First-principles data

ZnFeSn$_2$O$_6$ [P1] | r2SCAN+U shifted to the HSE06 gap | n(0): 2.03 | electronic part of the relative permittivity (ε$_{el}$): 4.11 | real refractive index (589 nm): 2.08 | optical anisotropy Δn in the long-wavelength limit: 0.036 | refractive-index anisotropy at 589 nm: 0.053 | lowest photon energy with direct absorption coefficient α$_{dir}$ ≥ 1 μm⁻¹: 3.11 eV
HfFeSi [Pnma], (001) surface, ending in Hf over Si | r²SCAN | mean tensile surface stress (τ$_{11}$ + τ$_{22}$)/2: 3.2 N/m
GaAlSb$_2$ [I-42d] | r²SCAN | hole Fröhlich polaron binding energy: 3 meV | Fröhlich polaron binding energy E$_p$ (electron): 2 meV
Li(100)/Ta$_3$AlC$_2$(0001) interface, lattice match 2 | r2SCAN+rVV10 | work of separation W$_{sep}$: 2.23 J/m² | minimum distance across the interface d$_{min}$: 2.90 angstrom | work function of the film minus that of the substrate: -2.06 eV
Ru$_3$Ni$_2$Cu [P4mm] | PET-OMAD-S (machine-learned potential) | average volume per atom: 12 Å^3/atom
YZrCo$_4$ [F-43m] | r²SCAN | ħω_p (intraband, unscreened): 3.35 eV | first (lowest) plasmon energy: 14.75 eV | solar absorptance α$_s$ (opaque): 38 % | luminous transmittance T$_{lum}$ for a 10 nm thin film: 14 % | mean interband ε″ (800–2500 nm): 44
Na$_2$(H$_2$SeO$_3$)(SeO$_4$)·H$_2$O [Cmc2$_1$] | r²SCAN | VB1–VB2 splitting: 0.06 eV
Fe$_{14}$IrGe [Cmmm] | r2SCAN + spin-orbit coupling | spin part of the magnetisation: 2.30 T
4H-silicon carbide [P6$_3$mc], vacancy-germanium pair (V$_{C}$–Ge$_{Si}$) | r²SCAN | association energy for Ge$_{Si}$ (q = 0) + V$_{C}$ (q = +2) → (Ge$_{Si}$–V$_{C}$) (q = +2) (isolated defects minus complex): 0.49 eV | association energy for Ge$_{Si}$ (q = 0) + V$_{C}$ (q = +1) → (Ge$_{Si}$–V$_{C}$) (q = +1) (isolated defects minus complex): 0.52 eV | association energy for Ge$_{Si}$ (q = 0) + V$_{C}$ (q = 0) → (Ge$_{Si}$–V$_{C}$) (q = 0) (isolated defects minus complex): 0.57 eV | association energy for Ge$_{Si}$ (q = 0) + V$_{C}$ (q = -1) → (Ge$_{Si}$–V$_{C}$) (q = -1) (isolated defects minus complex): 0.61 eV | association energy for Ge$_{Si}$ (q = 0) + V$_{C}$ (q = -2) → (Ge$_{Si}$–V$_{C}$) (q = -2) (isolated defects minus complex): 0.64 eV
Ba2VN3 [Cmce], Si on N's site, site 8f at 0 0.1 0.37 | r2SCAN with HSE06 band edges | number of unpaired spins in charge state +3: 0.00 | number of unpaired spins in charge state +2: 1 | number of unpaired spins in charge state +1: 2 | number of unpaired spins in charge state 0: 1 | number of unpaired spins in charge state -1: 0.00
Ba4RhBi [C2/c] | r²SCAN | total spin mag. moment incl. SO coupling: 0.26 μB per formula unit
Cu2ZnTiS4 [I-42m], holes | HSE06 + spin-orbit coupling | largest ratio of power factor to scattering time at 300 K: 13 ×10¹⁰ W/(m K² s) | largest ratio of power factor to scattering time at 600 K: 36 ×10¹⁰ W/(m K² s) | largest ratio of power factor to scattering time at 900 K: 48 ×10¹⁰ W/(m K² s)
Rb3Sm(BO3)2 [P-3m1] | r²SCAN | VB1–VB2 splitting: 0.18 eV
CeHf$_3$O$_8$ [P1], 300 K | r²SCAN | κ$_L$,a: 5.0 W m⁻¹ K⁻¹ | κ$_{lat}$ (b axis): 5.3 W m⁻¹ K⁻¹ | c-axis lattice thermal conductivity: 4.8 W m⁻¹ K⁻¹
full-Heusler Co$_2$MnGa | PBEsol | frequency of the lowest Γ-point optical mode (negative values denote imaginary frequencies): 233.4 cm⁻¹
Li2EuGeSeS3 [Cm] | r²SCAN | n-type DOS effective mass: 0.47 m₀ | effective density of states in the conduction band at 300 K: 8.2e+18 per cm³ | ΔE to next CB (same spin): 1.16 eV | valence band DOS mass: 42 m₀ | N$_v$ at 300 K: 6.8e+21 per cm³ | valence-band separation E$_{v1}$ − E$_{v2}$ within the VBM spin channel: 0.00 eV
GaHf$_4$S$_8$ [R-3m] | r²SCAN | reflectance at 450 nm: 34 % | reflectance at 550 nm: 26 % | reflectance at 633 nm: 23 % | reflectance at 650 nm: 23 %
RbLiO [Pnma] | HSE06 | calculated electronic band gap: 3.9 eV
ScCu$_4$Zn$_8$ [I4/mmm] | r²SCAN | average Bader volume per Sc atom: 12.0 Å3 | average Bader volume per Cu atom: 13.3 Å3 | average Bader volume per Zn atom: 14.3 Å3
TiCo$_2$IrSi$_5$ [P3m1], +1% equibiaxial strain in (0001), other strain components zero | SevenNet-0 (machine-learned potential) | strain energy E$_s$: 3.022 meV per atom | mean in-plane stress (negative in compression): 3.302 GPa
Cu$_3$Mn$_3$S$_8$ [R-3m] | r²SCAN | elastic shear modulus: 34.0 GPa | Young's modulus: 90.0 GPa | lateral contraction ratio ν: 0.32 | crystallographic density D$_x$: 4.30 g/cm^3 | bulk modulus B: 85.4 GPa | universal anisotropy index (5G_V/G$_R$ + K$_V$/K$_R$ − 6): 0.74
ZnTi(BO$_3$)$_2$ [P2$_1$/c] | r²SCAN | Zn phonon band center: 154 cm⁻¹ | Ti phonon band center: 305 cm⁻¹ | B phonon band center: 875 cm⁻¹ | O phonon band center: 513 cm⁻¹
Gd$_3$NiAg$_2$ [P4/mmm] | PBEsol (remark: without LO-TO splitting) | maximum zone-center phonon frequency (no LO-TO splitting): 127 cm⁻¹
La$_2$ScIr$_4$Si$_3$ [P-4m2] | r²SCAN | Bader partial charge averaged over La sites: 1.58 e | Bader partial charge averaged over Sc sites: 1.51 e | Bader partial charge averaged over Ir sites: -1.60 e | Bader partial charge averaged over Si sites: 0.57 e